DFT results

* Cd2ZnTe2Se (Cmc21), N on Te's site: DD-RSH-CAM transition level above valence band (0/-1) 0.06 eV, transition level below conduction band (0/-1) 2.14 eV